1. RbFr$_{4}$P$_{4}$ (space group Cm, no. 8): r²SCAN+rVV10 effective mass of electrons at an angle of 5° to the crystallographic c axis 0.32 mₑ, electron mass parallel to the b-axis 2.1 mₑ, CB effective mass m$_{e}$* at 5° from the a* direction 3.8 mₑ
2. Ga$_{3}$Pd$_{4}$Ca$_{2}$Ge (space group P$\bar{4}$m2, no. 115): r²SCAN electric field gradient V$_{zz}$ at Ca 0.88 ×10²¹ V/m², EFG asymmetry parameter η at the Ca site 0.46, modulus of the calcium nuclear quadrupole coupling e²Qq/h 0.867 MHz, highest zero-field quadrupole resonance frequency of the Ca nuclei 0.182 MHz, electric field gradient V$_{zz}$ at Ge -6.72 ×10²¹ V/m², EFG asymmetry parameter η at the Ge site 0.00
3. C$_{4}$H$_{18}$Ca$_{2}$Cl$_{4}$O$_{8}$ (space group P2$_{1}$/c, no. 14): r²SCAN+rVV10 in-plane conduction-band effective mass 0.96 mₑ, electron DOS effective mass 0.85 mₑ, effective density of states in the conduction band at room temperature 2e+19 cm^-3, E$_{CB2}$ − E$_{CB1}$ 0.00 eV, effective mass of a hole (m*$_{h}$) 7.8 mₑ, in-plane hole effective mass 14 mₑ
4. Ru$_{3}$CrSi$_{2}$ (space group P4/mmm, no. 123): r²SCAN unscreened Drude plasma frequency ħω_p 4.20 eV, minimum unscreened plasma energy over polarizations 2.77 eV, lowest plasmon frequency 21.05 eV, solar absorptance α$_{s}$ (opaque) 46 %, visible light transmission (VLT) through a 10 nm film 18 %, spectral width of the hyperbolic regime 0.00 eV
5. YNi$_{2}$(110)/barium zirconate (110): r²SCAN+rVV10 (remark: this method failed a lab check: work of separation) work of interfacial separation 1.81 J m-2
6. RbTl2ReF8 (space group P2/m): r²SCAN effective hole mass 16° away from the [101] direction 46 mₑ
7. V6Cr3MoAl2 (space group I4mm): r²SCAN heat of formation -0.08 eV/atom
8. HfZrV2Se8 (space group P2/m), at 1 GPa: OFR2 electronic DOS in a window of about ±0.4 eV centered on the Fermi energy 0.428 states/eV per atom, spin polarization ratio near the Fermi energy 66.43 %, maximum site-projected spin moment 1.342 μ_B
9. AlMn$_{3}$Zr$_{2}$ (space group P6$_{3}$/mmc, no. 194): r²SCAN zirconium 4d density of states at the Fermi energy per eV per zirconium atom 0.95, manganese 3d density of states at the Fermi energy per eV per manganese atom 0.48, aluminum 3p density of states at the Fermi energy per eV per aluminum atom 0.25
10. Ta$_{6}$O (space group C2/m, no. 12): r²SCAN heat of formation -0.62 eV/atom
11. Sc7Co2Te2 (space group Imm2), (011) surface: r²SCAN surface energy σ 0.80 J m-2
12. MgK$_{2}$H$_{4}$ (space group I4/mmm, no. 139), (001) facet, 6.7 Å film: PBEsol+D3(BJ) surface ionization potential (IP) 3.41 eV
13. tetragonal copper cadmium germanium selenide, cobalt atom occupying a copper lattice site (CoCu), in the growth that favours it most: r²SCAN with HSE06 band edges (remark: further charges may be stable) formation energy ΔE$_{f}$ with the Fermi level at the center of the bandgap 0.45 eV
14. bismuth oxyselenide (Bi$_{2}$O$_{2}$Se) (space group I4/mmm, no. 139): r²SCAN frequency of the most intense IR-active phonon 258 cm-1, absolute infrared intensity of the most intense band 3427 km/mol, combined IR intensity of all vibrational modes 7281 km/mol, ω$_{LO}$,max 513 cm-1
15. magnesium metagermanate ilmenite, fluorine atom occupying an oxygen lattice site (FO), in the growth that favours it most: r²SCAN with HSE06 band edges (remark: further charges may be stable) energy of formation for net charge +1 with the electron chemical potential at the VBM -2.59 eV, energy of formation for net charge -1 with the electron chemical potential at the VBM 8.09 eV
16. zirconium nitride bromide (ZrNBr) (space group R$\bar{3}$m, no. 166): QSGW theoretical bandgap 3.20 eV
17. Hg4TeSeS2 (space group I-42m): r²SCAN with spin–orbit coupling (remark: The undoped crystal's own electrons and holes change the coefficient by 10 μV/K or more up to 10¹⁹ per cm³ at 300 K, up to 10²⁰ at 600 K and up to 10²⁰ at 900 K, and the second set's often at heavier doping and lower temperature too. Those values, of which some even have their sign reversed, hang on the gap, and on giving electrons and holes the same relaxation time. r2SCAN usually makes a gap too narrow) n$_{i}$(300 K) 2.8e+18 cm^-3, n$_{i}$(600 K) 9.4e+18 cm^-3, n$_{i}$(900 K) 2e+19 cm^-3
18. ScTi2Pb (space group Cmcm): r²SCAN average volume per atom 21.0 Å³/atom
19. SnSi$_{2}$S$_{6}$ (space group C2/c, no. 15): r²SCAN E$_{hull}$ 71 meV atom⁻¹, cohesive energy per atom 3.97 eV/atom, density 2.82 g/cm3, ΔH$_{f}$ (incl. SOC) -0.598 eV/atom
20. Pd$_{2}$Mg$_{3}$As$_{2}$ (space group Pbcm, no. 57): r²SCAN theoretical bandgap 0.00 eV
21. GaAl$_{2}$Ir$_{6}$Ca$_{6}$ (space group Immm, no. 71): vdW-DF-C09 (remark: doubtful: it includes the strain energy of another functional's geometry) ΔH$_{mix}$ relative to Ca$_{2}$Ir$_{2}$Ga (Immm) and Ca$_{2}$Ir$_{2}$Al (Immm) -0.378 meV atom⁻¹
22. Y2Au6Al (space group P-3m1): r²SCAN Y 4d electron count per atom (filled states) 2.0, band center ε_4d − E$_{F}$ of occupied Y states -3.16 eV, Au 5d electron count per atom (filled states) 9.7, band center ε_5d − E$_{F}$ of occupied Au states -4.99 eV, Al 3p electron count per atom (filled states) 2.6, band center ε_3p − E$_{F}$ of occupied Al states -3.85 eV
23. ferric arsenate (FeAsO$_{4}$) (space group P$\bar{1}$, no. 2): r²SCAN+U E$_{hull}$ 0.0 meV atom⁻¹, density 3.92 g/cm3; vs observed: FeAsO4 (monoclinic, P21/c): density = 4.32 g/cm³ (single crystal, specific gravity)
24. PuSc$_{2}$Na$_{3}$S$_{6}$ (space group C2/m, no. 12): r²SCAN average volume per atom 21.4 Å³/atom